formula & space group & method & depth of the other spin channel's band edge below the valence band maximum [eV] & CBM offset between the two spin channels [eV] \\
\hline
C6H10CuLi2O11 & P-1 & r2SCAN+rVV10 & 0.01 & 2.38 \\
Cs$_{3}$Rb$_{2}$PuO$_{6}$ & No. 12 & r2SCAN+U & 0.04 & 0.25 \\
Na4Ni5(PO4)2(P2O7)2 & P21/c & r2SCAN+U & 0.19 & 0.00 \\
LuFe$_{2}$O$_{4}$ & No. 1 & r2SCAN+U & 0.22 & 0.17 \\
Ce$_{2}$ZrSe$_{5}$ & No. 62 & DFT-r2SCAN & 0.36 & 0.27 \\
PdP$_{3}$O$_{9}$ & No. 9 & DFT-r2SCAN & 0.75 & 0.42 \\
TlV$_{5}$S$_{8}$ & No. 8 & DFT-r2SCAN & 0.12 & 0.14 \\
CrHfSnO$_{6}$ & No. 163 & r2SCAN+U & 0.51 & 1.98 \\
SrFeF$_{4}$ & No. 15 & r2SCAN+U & 1.88 & 0.03 \\